DFT results

Q: What does PBEsol+DMFT at 600 K with a fixed double counting, paramagnetic give for intermetallic Ba2Ni3 [P-3m1] (double counting: fixed, bands: pbesol, kelvin: 600)?
A: The DMFT gap in the paramagnetic phase is 0.0 eV, the m*/m_band (DMFT) is 1.48, the DMFT electronic specific heat coefficient per formula unit is 16.2 mJ/(mol K²), the max. long-lived local moment mz (DMFT, PM phase) is 0.16 Bohr magnetons and the largest instantaneous local magnetic moment along one axis from DMFT is 0.98 Bohr magnetons.

Q: What does PBEsol+DMFT at 600 K with a fixed double counting, paramagnetic give for intermetallic PdCu4 [P42/m]?
A: The DMFT gap in the paramagnetic phase is 0.0 eV, the m*/m_band (DMFT) is 1.00, the DMFT electronic specific heat coefficient per formula unit is 4.1 mJ/(mol K²), the largest instantaneous local magnetic moment along one axis from DMFT is 0.57 Bohr magnetons and the max. long-lived local moment mz (DMFT, PM phase) is 0.00 Bohr magnetons.

Q: What does r²SCAN+DMFT at 600 K with a fixed double counting, paramagnetic give for intermetallic FeAl5 [I4/mcm] (double counting: fixed, kelvin: 600)?
A: The DMFT gap in the paramagnetic phase is 0.0 eV.

Task: estimate the PBEsol+DMFT at 600 K with a fixed double counting, paramagnetic result for CoPd5Pb2Bi2Se4 [P1] (double counting: fixed, bands: pbesol, kelvin: 600).
Answer: DMFT gap in the paramagnetic phase 0.0 eV, m*/m_band (DMFT) 1.64, DMFT electronic specific heat coefficient per formula unit 21.6 mJ/(mol K²), max. long-lived local moment mz (DMFT, PM phase) 0.80 Bohr magnetons and largest instantaneous local magnetic moment along one axis from DMFT 1.54 Bohr magnetons

Task: estimate the r²SCAN+DMFT at 600 K, paramagnetic result for Li2RhO3 [C2/m].
Answer: DMFT gap in the paramagnetic phase 0.0 eV

Task: estimate the r²SCAN+DMFT at 600 K with a fixed double counting, paramagnetic result for intermetallic TmNiSn [Pnma] (remark: 4f levels left out; 4f moments left out).
Answer: DMFT gap in the paramagnetic phase 0.0 eV, m*/m_band (DMFT) 1.10, DMFT electronic specific heat coefficient per formula unit 4.1 mJ/(mol K²), largest instantaneous local magnetic moment along one axis from DMFT 0.98 Bohr magnetons and max. long-lived local moment mz (DMFT, PM phase) 0.00 Bohr magnetons

Q: What does PBEsol+DMFT at 600 K with J = 0.44 eV and a fixed double counting, paramagnetic give for intermetallic Ta4Co8CuAl3 [Pm-3m] (j: 0.44, double counting: fixed, bands: pbesol, kelvin: 600)?
A: The DMFT gap in the paramagnetic phase is 0.0 eV, the m*/m_band (DMFT) is 1.47, the DMFT electronic specific heat coefficient per formula unit is 73.8 mJ/(mol K²), the max. long-lived local moment mz (DMFT, PM phase) is 0.30 Bohr magnetons and the largest instantaneous local magnetic moment along one axis from DMFT is 1.37 Bohr magnetons.

Task: estimate the PBEsol+DMFT at 600 K with a fixed double counting, paramagnetic result for NiPd6In [Fm-3m] (double counting: fixed, kelvin: 600).
Answer: DMFT gap in the paramagnetic phase 0.0 eV, max. long-lived local moment mz (DMFT, PM phase) 0.70 Bohr magnetons and largest instantaneous local magnetic moment along one axis from DMFT 1.06 Bohr magnetons

Task: estimate the r²SCAN+DMFT at 600 K with a fixed double counting, paramagnetic result for Fe5Si2B [I4/mcm].
Answer: DMFT gap in the paramagnetic phase 0.0 eV

Q: What does PBEsol+DMFT at 600 K with a fixed double counting, paramagnetic give for the copper titanium telluride Cu2TiTe3 [C2/m]?
A: The DMFT gap in the paramagnetic phase is 0.0 eV, the m*/m_band (DMFT) is 1.15, the DMFT electronic specific heat coefficient per formula unit is 1.7 mJ/(mol K²), the largest instantaneous local magnetic moment along one axis from DMFT is 1.60 Bohr magnetons and the max. long-lived local moment mz (DMFT, PM phase) is 0.08 Bohr magnetons.

Q: What does PBEsol+DMFT at 600 K with U = 6.7 eV, J = 0.91 eV and a fixed double counting, paramagnetic give for the manganese boride Mn5B3 [I4/mcm] (u: 6.7, j: 0.91, double counting: fixed, bands: pbesol, kelvin: 600)?
A: The DMFT gap in the paramagnetic phase is 0.0 eV, the max. long-lived local moment mz (DMFT, PM phase) is 1.77 Bohr magnetons and the largest instantaneous local magnetic moment along one axis from DMFT is 2.59 Bohr magnetons.

Task: estimate the PBEsol+DMFT at 600 K with a fixed double counting, paramagnetic result for intermetallic TiMnRuAl [F-43m] (double counting: fixed, bands: pbesol, kelvin: 600).
Answer: DMFT gap in the paramagnetic phase 0.0 eV, long-time μ_loc (DMFT) 2.17 Bohr magnetons and instantaneous on-site magnetic moment m_inst (DMFT) 2.72 Bohr magnetons